Task: estimate the HSE12s result for NSnV3 (space group #221).
Answer: calculated band gap E_g 0.00 eV

Task: estimate the r2SCAN result for BGe3Zr5 (space group #193).
Answer: ħω_p (intraband, unscreened) 2.81 eV, minimum unscreened ħω_p over polarizations 2.03 eV, lowest-energy plasmon 17.87 eV, α_s (opaque sample) 49 %, visible transmittance T_vis at a film thickness of 10 nm 21 % and spectral width of the hyperbolic regime 0.00 eV